Calculated properties

SrCaRuGa (space group No. 6) by HSE06 → volume per atom 31.2 Å³/atom
HfRu2B2 (space group No. 139), at 8 GPa by GGA-PBEsol → volume per atom 11.5 Å³/atom
HfTiSb (space group No. 189) by r²SCAN → volume per atom 20.1 Å³/atom
wurtzite BeTe (space group P63mc) by HSE06+D3 → volume per atom 21.3 Å³/atom